DFT results

Crystal; Space group; Case; Theory; Remark; Result
cubic calcium gold arsenide (Ca2AuAs); Fm-3m, cubic; -; r2SCAN; -; "mean phonon frequency (Ca) 157 cm-1; mean phonon frequency (Au) 46 cm-1; mean phonon frequency (As) 112 cm-1"
orthorhombic gold tin antimonide (AuSn4Sb); Cmcm, orthorhombic; -; r2SCAN; -; "absorption of a small sphere in water (400 to 700 nm) 8.2 μm²/μm³; absorption of a small sphere in water (700 to 1350 nm) 1.8 μm²/μm³"
Zr2TiVN4; R3m; -; PBEsol; -; "density of states within about 0.2 eV of the Fermi level 0.466 states/eV per atom; shear modulus (Hill average) 167.6 GPa; Young's modulus (Hill average) 420.4 GPa; elastic constant C11 484.8 GPa; elastic constant C12 157.7 GPa; elastic constant C13 203.7 GPa"
Ho2Te3; Fddd; -; HSE06; 4f levels left out; computed band gap 1.07 eV
tetragonal MgZn4SSe4; I-4m2, tetragonal; under uniaxial strain of +2% in the [001] direction, other dimensions fixed; vdW-DF3-opt2; -; computed band gap 1.35 eV
triclinic Cd2Ga2Sn3 intermetallic; P-1, triclinic; -; PBEsol; -; "density of states within about 0.4 eV of the Fermi level 0.426 states/eV per atom; energy relative to the P-1 order with 50% unlike pairs 0.003 meV/atom"
rhombohedral Pu2Br4F; R-3m, rhombohedral; -; r²SCAN+U; -; "field gradient Vzz (F) 5.97 ×10²¹ V/m²; field gradient's asymmetry (F) 0.00"
Si0.64Ge0.31P0.05Ox glass; -; -; r²SCAN+rVV10; "a learned potential made the glass; the cells have voids; this method failed its lab check; its conductivities tend to be low"; Allen-Feldman thermal conductivity (600 K) 0.865 W/(m K)
Ba3Sr3NbO8; R-3m; -; r2SCAN; -; "resistivity times mean free path along worst axis 136 ×10⁻¹⁶ Ω m²; spin polarisation of current 42 %"
rocksalt indium(III) nitride; Fm-3m, cubic; -; r²SCAN + spin-orbit coupling; The undoped crystal's own electrons and holes change the coefficient by 10 μV/K or more up to 10¹⁹ per cm³ at 600 K and up to 10²⁰ at 900 K, and the second set's often at heavier doping and lower temperature too. Those values, of which some even have their sign reversed, hang on the gap, and on giving electrons and holes the same relaxation time. r2SCAN usually makes a gap too narrow. HSE06 gives these bands a gap of 0.96 eV; "undoped Seebeck coefficient (300 K) -343 μV/K; undoped Seebeck coefficient (600 K) -112 μV/K; undoped Seebeck coefficient (900 K) -48 μV/K"
BaSr3Ti4O12; I4mm; -; r2SCAN; -; "refractive indices for light polarised (across c) 2.373; refractive indices for light polarised (along c) 2.301"
hexagonal zinc molybdenum nitride (ZnMoN2); P63/mmc, hexagonal; -; r²SCAN + spin-orbit coupling; The undoped crystal's own electrons and holes change the coefficient by 10 μV/K or more up to 10¹⁹ per cm³ at 600 K and up to 10¹⁹ at 900 K, and the second set's often at heavier doping and lower temperature too. Those values, of which some even have their sign reversed, hang on the gap, and on giving electrons and holes the same relaxation time. r2SCAN usually makes a gap too narrow. HSE06 gives these bands a gap of 0.98 eV; "undoped conductivity over relaxation time (a, 300 K) 0.00029 ×10¹⁸ per Ω m s; undoped conductivity over relaxation time (a, 600 K) 0.078 ×10¹⁸ per Ω m s; undoped conductivity over relaxation time (a, 900 K) 0.64 ×10¹⁸ per Ω m s; undoped conductivity over relaxation time (c, 300 K) 0.00033 ×10¹⁸ per Ω m s; undoped conductivity over relaxation time (c, 600 K) 0.088 ×10¹⁸ per Ω m s; undoped conductivity over relaxation time (c, 900 K) 0.73 ×10¹⁸ per Ω m s"
orthorhombic cesium lead fluoride (CsPb2F7); Cmmm, orthorhombic; -; r2SCAN; -; "wavelength (dip in reflectance) 530 nm; reflectance (dip in reflectance) 2 %"
hexagonal praseodymium cobalt iodide (Pr2Co2I); P63/mmc, hexagonal; (10-10) surface plane, terminated by Co2I over 4 Pr; r²SCAN+rVV10; 4f moments left out; moment within spheres of topmost atoms (Co) 1.62 μB
C10H18N2O7Zn; P-1; -; r²SCAN+rVV10; -; "shear modulus 8.9 GPa; Young's modulus 23.9 GPa; Poisson ratio 0.34; density 1.73 g/cm³; hydrostatic bulk modulus 19.2 GPa; universal anisotropy index 7.5"
tetragonal CoNi6Al intermetallic; P4/mmm, tetragonal; -; r2SCAN; -; computed band gap 0.00 eV
orthorhombic BeSiN2; Pna21; N vacancy, site 4a at 0.08 0.62 0.37; r²SCAN with HSE06 band edges; -; "zero phonon line (hole capture at charge 0) 4.57 eV; relaxation energy (hole capture at charge 0) 0.97 eV; mean phonon energy (hole capture at charge 0) 85 meV; lower bound on the Huang Rhys factor (hole capture at charge 0) 11.5; classical barrier to nonradiative capture (hole capture at charge 0) 3.32 eV; emission peak if radiative (hole capture at charge 0) 3.59 eV"
alpha-trisodium hexahydroaluminate; -; at a temperature of 300 K; r2SCAN; -; "median free path (heat carriers) 21 nm; median speed (heat carriers) 3.3 km/s; median lifetime (heat carriers) 4.6 ps"
Fm-3m Pd(100) on R3c Ag3AsS3(11-20); -; -; r²SCAN+rVV10 with HSE06 band edges; this method failed a lab check: a barrier's change between two metals on one substrate; "electron barrier 1.43 eV; hole barrier 0.35 eV"
orthorhombic Mn3Co3Ga2 intermetallic; Pmmm, orthorhombic; -; r2SCAN; -; "shear modulus 58 GPa; Young's modulus 146 GPa"
tetragonal zinc beryllium telluride (Zn3BeTe4); I-42m, tetragonal; -; G0W0 from r²SCAN (with r²SCAN's spin-orbit coupling added); -; "computed least direct gap by G0W0 with spin-orbit coupling 2.83 eV; computed excess of the least direct gap over the band gap by G0W0 with spin-orbit coupling 0.00 eV"
orthorhombic Ba2PdGa3 intermetallic; Pmm2, orthorhombic; -; r2SCAN; -; "states at the Fermi level per eV per atom of its element (Ba 5d) 0.28; states at the Fermi level per eV per atom of its element (Pd 4d) 0.14; states at the Fermi level per eV per atom of its element (Ga 4s) 0.032; states at the Fermi level per eV per atom of its element (Ga 4p) 0.36"
triclinic C11H11F3N2O4S; P-1, triclinic; -; r²SCAN+rVV10; -; "hole mass (along a) 1.1 m_e; hole mass (at 2° from c) 25 m_e"
rhombohedral Ni2Bi3 intermetallic; R-3c, rhombohedral; -; r2SCAN; -; nearest neighbours (Ni–Bi) 2.65 Å